{"formula": "EuGaAlS4", "sg": "Ama2", "xc": "r²SCAN", "theoretical density [g/cm³]": 3.86, "energy above the convex hull of competing phases [meV atom⁻¹]": 2, "E_coh per atom [eV per atom]": 4.41}